{"compound": "Ca4Bi2O", "space_group": "#139", "method": "r²SCAN, of the electrons alone, at long wavelengths", "refractive index n": 2.948, "refractive index anisotropy (Δn)": 0.126}
{"compound": "Sr(N3)2", "space_group": "#70", "method": "r²SCAN, of the electrons alone, at long wavelengths", "refractive index n": 1.685, "refractive index anisotropy (Δn)": 0.362}
{"compound": "TlBF4", "space_group": "#141", "method": "r²SCAN, of the electrons alone, at long wavelengths", "refractive index n": 1.478, "refractive index anisotropy (Δn)": 0.036}
{"compound": "SbSeI", "space_group": "#62", "method": "r²SCAN, of the electrons alone", "refractive index n": 3.128, "refractive index anisotropy (Δn)": 0.919}
{"compound": "Ca2TiSiO6", "space_group": "P21/c", "method": "r²SCAN, of the electrons alone, at long wavelengths", "refractive index n": 2.148, "refractive index anisotropy (Δn)": 0.008}
{"compound": "RbTaB2O6", "space_group": "#8", "method": "r²SCAN, of the electrons alone, at long wavelengths", "refractive index n": 1.756, "refractive index anisotropy (Δn)": 0.058}
{"compound": "Ba4PtS3", "space_group": "#123", "method": "r²SCAN, of the electrons alone, at long wavelengths", "refractive index n": 2.367, "refractive index anisotropy (Δn)": 0.127}
{"compound": "CaNH", "space_group": "#62", "method": "r²SCAN, of the electrons alone, at long wavelengths", "refractive index n": 2.099, "refractive index anisotropy (Δn)": 0.123}
{"compound": "AgI", "space_group": "Cm", "observed": "AgI (iodyrite, P63mc): size of the birefringence = 0.01 (single crystal, at 589 nm); AgI (phase not stated): refractive index = 2.2", "method": "r²SCAN, of the electrons alone, at long wavelengths", "refractive index n": 2.329, "refractive index anisotropy (Δn)": 0.157}
{"compound": "orthorhombic BiTaO4", "method": "r²SCAN, of the electrons alone, at long wavelengths", "refractive index n": 2.314, "refractive index anisotropy (Δn)": 0.063}
{"compound": "CaZn(SeCN)4", "space_group": "P-1", "method": "r²SCAN, of the electrons alone, at long wavelengths", "refractive index n": 1.874, "refractive index anisotropy (Δn)": 0.294}
{"compound": "K2PtS2", "space_group": "#71", "method": "r²SCAN, of the electrons alone, at long wavelengths", "refractive index n": 2.229, "refractive index anisotropy (Δn)": 0.845}